DFT (r2SCAN) run on two-layer pseudowollastonite (CaSiO3) [C2/c] (remark: without LO-TO splitting) finished: highest optical phonon frequency at Γ = 1172 cm-1